Computed values

HfSe in I41md, tetragonal; r2SCAN meta-GGA; hull distance 30 meV atom⁻¹; cohesion energy 5.75 eV/atom; density of states at the Fermi level 0.012 per eV per atom; γ_bare 0.06 mJ/(mol K²); density 11.05 g/cm³; heat of formation with spin-orbit effects included -1.298 eV/atom
Co5Ti3 in Cmmm, orthorhombic, +1% uniaxial strain parallel to [001]; PBEsol+DMFT; γel 21.480 mJ/(mol K²)
Mg2Ge3O8 in C2/m, monoclinic; r2SCAN meta-GGA; Cv (T = 50 K) 16 J/(mol K); Cv (T = 100 K) 64 J/(mol K); Cv (T = 200 K) 164 J/(mol K); Cv (T = 298 K) 228 J/(mol K); Cv (T = 600 K) 294 J/(mol K); Cv (T = 1000 K) 312 J/(mol K)
Ca3LaMn4O12 in Pm; r2SCAN+U; hull distance 6 meV atom⁻¹; density of states at the Fermi level 0.11 per eV per atom; γ_bare 5.2 mJ/(mol K²); density 5.15 g/cm³
Ta2O5-Y2O3-Al2O3 glass (molar ratio 59:22:19); r2SCAN+rVV10 (remark: a learned potential made the glass); phonon contribution to the entropy at 300 K 2.35 k_B per atom; ZPE 72.9 meV atom⁻¹
GaAg4Ca5 in P4/mmm, tetragonal; r2SCAN meta-GGA; hull distance 34 meV atom⁻¹; cohesion energy 2.79 eV/atom; density of states at the Fermi level 0.62 per eV per atom; γ_bare 14.7 mJ/(mol K²); density 4.68 g/cm³
In2Ca2O5 in Pnma, orthorhombic; r2SCAN, quasi-harmonic to first order, at constant pressure, with the electrons' part, if any; Cp(300 K) from r2SCAN 186.3 J/(mol K)
Fe2YN6 in P6/mmm, hexagonal; PBEsol+DMFT; γel 5.139 mJ/(mol K²)
Al5CoV in P4/mmm, tetragonal; r2SCAN meta-GGA; hull distance 65 meV atom⁻¹; cohesion energy 4.22 eV/atom; density of states at the Fermi level 0.29 per eV per atom; γ_bare 4.83 mJ/(mol K²); density 3.92 g/cm³
SiO2-P2O5-CaO glass (molar ratio 75.4:9.3:15.3); r2SCAN+rVV10 (remark: a learned potential made the glass); phonon contribution to the entropy at 300 K 1.82 k_B per atom; ZPE 101 meV atom⁻¹
L12 Pd3V, (001) in-plane biaxial strain of +0.5%; PBEsol+DMFT; γel 75.12 mJ/(mol K²)
Ca2PbSi3O9 in P-1; first-order quasi-harmonic phonons in HSE06 (with r2SCAN's k-mesh correction); αL (directional avg., 300 K, HSE06) 8.4 ppm/K; average linear CTE (300–1000 K, HSE06) 9.5 ppm/K; mode-averaged Gruneisen parameter ⟨γ⟩ from HSE06 at T = 300 K 0.71; thermal pressure coefficient γV at 300 K calculated with HSE06 1.51 MPa/K; Reuss bound on the bulk modulus at 300 K calculated with the HSE06 hybrid functional 57.7 GPa; isobaric molar heat capacity at 300 K using the HSE06 hybrid functional 260 J/(mol K)